DFT results

Calculations on rhombohedral PtCoPd6 in R-3m with EAM (force field) yield a conventional cell volume (hexagonal axes, 24 atoms) of 351.9 Å³ and a volume per atom of 14.66 Å³.

With r2SCAN+rVV10, we obtain for trigonal CeScI6 in P-31m a conventional cell volume of 347.0 Å³, a number of formula units Z of 1 and a volume per atom of 43.38 Å³.

Calculations on sodium chloride with revPBE yield a conventional cell volume (Z = 4) of 197.6 Å³.

With PBEsol+D3, we obtain for monoclinic antimony triselenide in C2/m a conventional cell volume of 260.3 Å³ and a number of formula units Z of 2.

Calculations on V3Mo2 in Fmmm with PBEsol yield a conventional cell volume of 275.6 Å³ and a number of atoms in the cell of 20.

Calculations on rhombohedral Au2TcI6 in R-3 with r2SCAN+rVV10 yield a conventional cell volume (hexagonal axes, 27 atoms) of 885.6 Å³.

With PBE, we obtain for trigonal WTaNbC3 in P3m1 a conventional cell volume (Z = 1) of 66.15 Å³.

With r2SCAN, we obtain for triclinic ordered BaSb0.75As0.25 in P1 a conventional cell volume (8 atoms) of 310.3 Å³.

Calculations on Ga5AlN6 in R3 with r2SCAN+rVV10 yield a conventional cell volume (hexagonal axes) of 402.9 Å³ and a number of formula units Z of 3.

Calculations on orthorhombic WMnB in Pnma with PBE yield a conventional cell volume (12 atoms) of 128.2 Å³.

With BLYP, we obtain for orthorhombic Au5Tl in Cmmm a conventional cell volume (12 atoms) of 246.4 Å³.

With LDA, we obtain for trigonal BaBeSe2 in P3m1 a conventional cell volume of 109.5 Å³, a number of formula units Z of 1 and a volume per atom of 27.39 Å³.

With r2SCAN, we obtain for orthorhombic MnFe2Ir5 in Pbam a conventional cell volume of 217.9 Å³, a number of atoms in the cell of 16 and a volume per atom of 13.62 Å³.

With optB86b-vdW, we obtain for PdSe in P42/mbc a conventional cell volume of 965.8 Å³, a number of formula units Z of 24 and a volume per atom of 20.12 Å³.

With r2SCAN, we obtain for BaScF in P4mm a conventional cell volume of 908.7 Å³, a number of formula units Z of 10 and a volume per atom of 30.29 Å³.

With r2SCAN+rVV10, we obtain for orthorhombic AgSbSe in Pnma a conventional cell volume of 346.6 Å³ and a number of atoms in the cell of 12.

With r2SCAN, we obtain for tetragonal Hf2Os3Ga2 in I4/mmm a conventional cell volume (14 atoms) of 221.2 Å³.

With r2SCAN, we obtain for rhombohedral ZnSc8Ti9N18 in R3m a conventional cell volume (hexagonal axes) of 1116 Å³, a number of atoms in the cell of 108 and a volume per atom of 10.33 Å³.

With r2SCAN+rVV10, we obtain for cubic antiperovskite Ca3SnO a conventional cell volume of 111.5 Å³ and a number of formula units Z of 1.

With r2SCAN, we obtain for zinc oxide a conventional cell volume (4 atoms) of 47.51 Å³ and a volume per atom of 11.88 Å³.

Calculations on rhombohedral TlRhS2 in R3m with r2SCAN yield a conventional cell volume (hexagonal axes, Z = 3) of 245.1 Å³ and a volume per atom of 20.43 Å³.

With HSE06, we obtain for hexagonal Sc2Sn in P63/mmc a conventional cell volume of 135.1 Å³ and a number of formula units Z of 2.

With r2SCAN, we obtain for chalcostibite copper antimony disulfide a conventional cell volume of 335.8 Å³ and a number of atoms in the cell of 16.

With PBE+U, we obtain for orthorhombic EuCu2P4 in Fddd a conventional cell volume (56 atoms) of 1025 Å³.